First-principles data

G0W0 with the Bethe-Salpeter equation (from r²SCAN) run on Ca2 Ni3 O8 (#12) finished: energy of the lowest direct exciton by G0W0 and the Bethe-Salpeter equation = 1.38 eV, calculated binding energy of the exciton that the optical gap counts = 0.70 eV
G0W0 with the Bethe-Salpeter equation (from r²SCAN) run on Ba4 Hf3 O10 (#139) finished: energy of the lowest direct exciton by G0W0 and the Bethe-Salpeter equation = 5.44 eV, calculated binding energy of the exciton that the optical gap counts = 0.44 eV